Simulation summary

Formula & Symmetry & Functional & Remark & Result \\
\hline
Rb4Np3SbTe8 & R-3m, rhombohedral & r2SCAN+rVV10 & - & unit-cell volume (hexagonal axes, 48 atoms) 1844 Å³ \\
MoIr5 & P-62m, hexagonal & r²SCAN & - & volume of the unit cell (Z = 1) 86.10 Å³; volume per atom 14.35 Å³ \\
DyNiSb & F-43m & r²SCAN & - & unit cell volume 253.8 Å³; number of formula units Z 4 \\
GeSnO4 & I41md, tetragonal & SevenNet-0 (machine-learned potential) & - & cell volume 268.7 Å³; number of formula units Z 4; volume per atom 11.20 Å³ \\
CsRbK2I4 & P2/m, monoclinic & HSE06 & - & unit cell volume 403.8 Å³; number of formula units Z 1; volume per atom 50.47 Å³ \\
CaLaAuCu & F-43m, cubic & optB86b-vdW & - & volume of the unit cell 381.2 Å³; number of atoms in the cell 16 \\
Li4Fe3TiO8 & C2/m, monoclinic & r2SCAN+U & - & cell volume V (32 atoms) 294.7 Å³ \\
Ba2CdC3N6 & C2/m, monoclinic & r²SCAN & - & cell volume V 419.0 Å³; number of formula units Z 2 \\
ReCoB & Pnma, orthorhombic & r²SCAN & - & conventional cell volume (Z = 4) 117.4 Å³; volume per atom 9.780 Å³ \\
SrCaBiI & R3m, rhombohedral & r²SCAN & - & unit-cell volume (hexagonal axes) 464.7 Å³; number of atoms in the cell 12 \\
RbK2TbCl6 & R3, rhombohedral & r²SCAN & - & cell volume (hexagonal axes, Z = 3) 1008 Å³ \\
SnO2 & P3221, trigonal & rev-vdW-DF2 & - & unit cell volume (Z = 3) 150.5 Å³ \\
CoNiB2 & Pmc21, orthorhombic & PET-OMat-S (machine-learned potential) & - & cell volume V 63.05 Å³; number of atoms in the cell 8; volume per atom 7.882 Å³ \\
V5Se8 & C2/m, monoclinic & r²SCAN & - & unit-cell volume 526.8 Å³; number of formula units Z 2 \\
LaAsO4 & I41/amd & MACE-MPA-0+D3(BJ) (machine-learned potential) & - & unit-cell volume 362.8 Å³; number of formula units Z 4 \\
TbNiGa2 & Cmcm, orthorhombic & GGA-PBE & - & unit cell volume (Z = 4) 281.4 Å³; volume per atom 17.59 Å³ \\
ThBr2Cl2 & C2/m & r2SCAN+rVV10 & - & volume of the unit cell 663.8 Å³; number of formula units Z 4; volume per atom 33.19 Å³ \\
MgCd2SSe2 & Cm & GGA-PBEsol & - & cell volume (12 atoms) 314.6 Å³ \\
Sc4Pd2Ag & R-3m, rhombohedral & GGA-PBEsol & - & cell volume V (hexagonal axes) 413.4 Å³; number of formula units Z 3 \\
Sb & Fm-3m, cubic & r²SCAN & - & unit-cell volume 108.6 Å³; number of atoms in the cell 4 \\
IrSi2 & Fm-3m & HISS & - & conventional cell volume (Z = 4) 178.8 Å³ \\
Pd2TaGa & Fm-3m, cubic & r²SCAN & - & unit cell volume 248.6 Å³; number of atoms in the cell 16; volume per atom 15.54 Å³ \\
ScTiN2 & R-3m, rhombohedral & r²SCAN & - & cell volume (hexagonal axes) 123.6 Å³; number of atoms in the cell 12 \\
BaPbTi2O6 & Pmm2, orthorhombic & MACE-MPA-0+D3(BJ) (machine-learned potential) & doubtful: it relaxed to a cell whose proportions differ from the given one's by over 8% & cell volume (Z = 1) 129.5 Å³ \\
In2FeCo9N3 & P-3m1 & MS-B86bl & - & unit-cell volume (Z = 1) 163.6 Å³ \\
S2Br2 & Aea2 & r2SCAN+D4 & - & conventional cell volume (16 atoms) 473.9 Å³ \\
ordered CsMg0.5Cd0.5Br3 & P-3m1, trigonal & r²SCAN & - & unit-cell volume (10 atoms) 342.3 Å³ \\
Pb5Ti6SnO18 & P4mm & HSE06 & - & volume of the conventional unit cell (Z = 1) 407.4 Å³ \\
Pb3HfTi2O9 & P-3m1 & GGA-PBE & - & volume of the conventional unit cell (15 atoms) 198.9 Å³ \\
Li6MgH8 & Fm-3m, cubic & r²SCAN & - & cell volume V (60 atoms) 541.2 Å³; volume per atom 9.020 Å³ \\
InP3O9 & Cc, monoclinic & SevenNet-0 (machine-learned potential) & - & unit cell volume 723.4 Å³; number of formula units Z 4 \\
NdCuAg & C2/m, monoclinic & r²SCAN & - & unit cell volume (12 atoms) 251.9 Å³ \\